DFT (PBEsol) run on B2NP (R3m) (remark: without LO-TO splitting) finished: top optical phonon = 1071 cm-1
r2SCAN+D3(BJ) run on MgBi2Te4 (R-3m), +3.6% shear strain between [0001] and [1-100] finished: lowest optical phonon at the zone centre (negative if imaginary) = 26.16 cm⁻¹
hybrid DFT (HSE06) run on clinopyroxene MgGeO3 (C2/c), Al on Ge's site finished: transition level above valence band (0/-1) = 1.29 eV, transition level below conduction band (0/-1) = 3.30 eV
DFT (r2SCAN) run on Bi2TaPO8 (P2/c) finished: mean distance from the P site to its 4 nearest neighbours = 1.548 Å